First-principles data

Calculations on OV (Pmmn) (temp. 300 K) with r²SCAN+U yield a κ_lat of 64 W/(m K), an isotope-pure lattice thermal conductivity (LTC) of 64 W/(m K), a lattice thermal conductivity at a grain size of 100 nm of 33 W/(m K), a lattice thermal diffusivity αL of 20 mm²/s, a volumetric heat capacity at constant volume of 3.26 MJ/(m³ K) and a mode-heat-capacity-weighted average anharmonic linewidth as a percentage of frequency of 0.53.

With PBEsol, we obtain for Al2HgSeTe3 (P1) a ΔEf of -0.42 eV/atom.

With r²SCAN+rVV10, we obtain for Al (111) deposited on BeS (100), lattice match 2 a shortest interfacial contact distance of 2.46 Å and an interface dipole barrier of -0.425 eV.

Calculations on Ba2AlS4 (P-1) with r²SCAN+rVV10 yield a bulk modulus of 42 GPa.

With r²SCAN+rVV10, we obtain for F-43m ZnS(110) on Pnma GeSe(001) a work of interfacial separation of 0.387 J m⁻², a shortest interfacial contact distance of 2.67 Å and an interface dipole barrier of 0.704 eV.

Calculations on F6KLi2Mo (C2) with r²SCAN+U yield an on-site magnetic moment m_Mo of 1.75 μB.

Calculations on Al6Cr (Cmcm) with r2SCAN yield an atomic volume of 15.7 A^3/atom.

With r2SCAN, we obtain for Mo(110)/4H-SiC(0001) interface with Ge on the Si site (1.22 × 10¹⁴ atoms per square centimeter) (remark: an idealized interface; this method failed its lab check on Si and Ge) an energy change on moving the dopant from bulk 4H-SiC to the interface of -0.41 eV and a change in electron barrier height upon doping of 0.05 eV.

With r2SCAN, we obtain for Ga2La6Ni (P-62m) a ΔEf of -0.36 eV/atom.

With SCAN, we obtain for CV2 (Pbcn) a longitudinal acoustic velocity (vL) of 8.61 km s⁻¹, a speed of sound (shear) of 4.65 km s⁻¹ and a θ_Debye of 701 K. Experiment gives VC0.5 (alloy, orthorhombic, Pbcn) a Debye temperature of 490 K (calorimetric).

With r2SCAN, we obtain for Bi2NiRuZr2 (I-42d) a phonon cutoff frequency of 240 cm^-1, a highest longitudinal-optic mode frequency at the Brillouin zone centre of 240 cm^-1, an average phonon frequency of 151 cm^-1, a Debye temperature from the first moment of the phonon density of states of 290 K, a max. phononic bandgap width of 18 cm^-1 and a zero-point energy of 28.1 meV atom⁻¹.

Calculations on AuCuSb4 (Fdd2) with r2SCAN yield a mean nearest-neighbour (NN) distance of gold for a coordination number of 6 of 2.775 Å.

Calculations on AgK2O12Pu3 (R-3m) with r²SCAN+U yield a depth of the other spin channel's band edge below the valence band maximum of 0.08 eV and a fully spin-polarised energy range at the bottom of the conduction band of 0.10 eV.

Calculations on C16H20Mo6N6NiO22 (P-1) with r²SCAN+rVV10 yield a hole eff. mass (b direction) of 3.4 m_e.

Calculations on a F_Se center in alpha-GeSe (Δμ at the growth limit of lowest defect ΔHf) with r²SCAN+rVV10 with HSE06 band edges yield a ΔEf(q = +1) with the Fermi energy at the VBM of 0.76 eV and a ΔEf(q = 0) with the Fermi energy at the VBM of 1.76 eV.

Calculations on C14H18Co2N2O14 (P-1) with r²SCAN+U+rVV10 yield a principal EFG component Vzz at the N site of -8.04 ×10²¹ V/m², a η of the EFG at N of 0.41, an absolute value of the nuclear quadrupole coupling constant of nitrogen of 3.97 MHz, a N NQR frequency ν_NQR (highest line) of 3.39 MHz, a principal EFG component Vzz at the Co site of 11.4 ×10²¹ V/m² and a η of the EFG at Co of 0.75.